| Crystal | Space group | Method | Energy above the convex hull [meV atom⁻¹] | Atomisation energy per atom [eV/atom] | Total DOS at the Fermi energy [per eV per atom] | Unrenormalized Sommerfeld coefficient γ_0 [mJ/(mol K²)] | Theoretical density [g/cm³] |
|---|---|---|---|---|---|---|---|
| tetragonal ZrCoNiSi2 | I-4m2 | r2SCAN meta-GGA | 0.0 | 5.68 | 0.36 | 4.30 | 6.49 |